Computed values

We ran r2SCAN meta-GGA on monoclinic Na$_{3}$AlS$_{3}$ (space group P2$_{1}$/c) and found that its mean Na Bader volume is 9.9 Å³, its mean Al Bader volume is 5.0 Å³ and its mean S Bader volume is 40.2 Å³.
When cubic Fr$_{2}$NiH$_{6}$ (space group Fm-3m) is calculated with r2SCAN meta-GGA, the band gap E$_{g}$ neglecting spin-orbit coupling (r2SCAN) is 3.81 eV.
We ran r²SCAN+rVV10 on monoclinic AgInGa$_{4}$Te$_{8}$ (space group C2) and found that its m$_{e}$*[001] is 0.15 m₀, its electron m* (∥ a) is 0.18 m₀ and its effective electron mass in the b direction is 0.23 m₀.
We ran r2SCAN meta-GGA on tetragonal Ag$_{3}$Ga$_{2}$AlSe$_{6}$ (space group I-4) (for T = 300 K) and found that its median mean free path of heat carriers is 14 nm, its median group velocity v$_{g}$ of the heat carriers is 1.5 km/s and its median phonon scattering time for heat-carrying modes is 6.5 ps.
When monoclinic HS$_{2}$IO$_{8}$ (space group P2$_{1}$/c) is calculated with HSE06 hybrid DFT, the calculated energy band gap is 4.3 eV.
We ran r2SCAN meta-GGA on triclinic Ni$_{3}$MnO$_{7}$ (space group P-1) and found that its enthalpy of formation is -1.2 eV per atom.
We ran r2SCAN meta-GGA on substitutional Cd on the Au site in hexagonal Ta$_{4}$AuSiC$_{2}$ (space group P-6m2) (1 out of 4) and found that its cell length a is 3.200 angstrom, its lattice parameter c is 12.96 angstrom, its average of the 12 shortest interatomic distances from the doping site is 3.068 angstrom and its relative variation of the volume per atom is 0.637 %.
We ran r2SCAN meta-GGA on TiMoSi2C4 (space group P3m1) (at 4 GPa) and found that its cell length a is 3.144 angstrom, its lattice parameter c is 10.72 angstrom, its crystallographic density D$_{x}$ is 4.488 g cm⁻³ and its average nearest-neighbor distance ⟨d$_{NN}$⟩ is 1.915 angstrom.